formula & space group & functional & remark & result \\
\hline
NaYC$_{2}$N$_{4}$ & Pbcn, No. 60 & r2SCAN meta-GGA & - & conventional cell volume (32 atoms) 457.6 Å³ \\
In2NAs & Pmn21 & DFT (PBE) & - & unit cell volume (Z = 2) 173.3 Å³; volume per atom 21.67 Å³ \\
AgPd$_{3}$ & Pmm2, No. 25 & HSEsol+SOC & - & conventional cell volume 60.09 Å³; number of atoms in the cell 4; volume per atom 15.02 Å³ \\
Ag8Sn3 & C2/m & DFT (PBEsol) & - & cell volume 406.1 Å³; number of atoms in the cell 22 \\
Dy$_{2}$InGe$_{2}$ & #127 & DFT (PBE) & - & volume of the unit cell 229.9 Å³; number of atoms in the cell 10; volume per atom 22.99 Å³ \\
Co$_{3}$Mn & Pm$\bar{3}$m, No. 221 & DFT (PBE) & doubtful & unit-cell volume (4 atoms) 41.34 Å³ \\
FeV$_{2}$ & I4/mmm, No. 139 & r2SCAN meta-GGA & doubtful & unit cell volume (6 atoms) 75.47 Å³ \\
RhHf & Pm-3m & SOGGA11 & - & cell volume 35.37 Å³; number of atoms in the cell 2; volume per atom 17.69 Å³ \\
Cs4CaSn3Br12 & Im-3m & r2SCAN+rVV10 & - & volume of the unit cell 1527 Å³; number of atoms in the cell 40 \\
Sc$_{2}$YLaO$_{6}$ & P$\bar{3}$m1, No. 164 & DFT (PBE) & - & cell volume V (10 atoms) 144.7 Å³ \\
TiMn2Cd & P4/mmm & DFT (PBEsol) & doubtful & conventional cell volume (Z = 1) 57.74 Å³ \\
Sn$_{2}$Sb$_{2}$Te$_{5}$ & P$\bar{3}$m1, No. 164 & DFT-LDA & - & conventional cell volume 279.4 Å³; number of formula units Z 1 \\
mercury(II) telluride & P4$_{2}$/mnm, No. 136 & Stillinger-Weber (force field) & - & volume of the conventional unit cell (8 atoms) 290.7 Å³ \\
Hf$_{7}$Ba$_{2}$O$_{16}$ & R$\bar{3}$, No. 148 & r2SCAN meta-GGA & - & unit cell volume (hexagonal axes) 969.8 Å³; number of atoms in the cell 75; volume per atom 12.93 Å³ \\
Hf$_{2}$Sc$_{2}$N$_{3}$ & C2/m, No. 12 & r2SCAN meta-GGA & - & cell volume V 185.1 Å³; number of atoms in the cell 14 \\
W$_{2}$AlCuO$_{8}$ & P2, No. 3 & SevenNet-0 (machine-learned potential) & - & cell volume V (12 atoms) 130.9 Å³ \\
zinc monoselenide & R3m, No. 160 & PET-MAD-S 1.6 (machine-learned potential) & - & unit cell volume (hexagonal axes) 683.6 Å³; number of formula units Z 15 \\
UHf$_{3}$C$_{4}$ & #221 & r2SCAN meta-GGA & - & unit-cell volume 106.0 Å³; number of formula units Z 1 \\
Ta2Te5Se3 & Pm & r2SCAN meta-GGA & - & unit cell volume 275.4 Å³; number of formula units Z 1 \\
Mn$_{2}$Cu$_{2}$NiO$_{6}$ & R3, No. 146 & PET-OMat-S+D3(BJ) (machine-learned potential) & - & cell volume V (hexagonal axes, Z = 3) 334.5 Å³ \\
Ta6V3Fe3C2 & Imm2 & DFT (PBE) & - & unit cell volume (Z = 4) 768.9 Å³ \\
Bi$_{2}$PdAc & P4/nmm, No. 129 & r2SCAN meta-GGA & - & unit cell volume 236.6 Å³; number of formula units Z 2 \\
Li2CaBeF6 & Cmc21 & r2SCAN meta-GGA & - & cell volume (40 atoms) 422.0 Å³; volume per atom 10.55 Å³ \\
Ni$_{2}$Zn$_{2}$O$_{5}$ & C2/m, No. 12 & r2SCAN+U & - & unit cell volume 1417 Å³; number of formula units Z 16; volume per atom 9.840 Å³ \\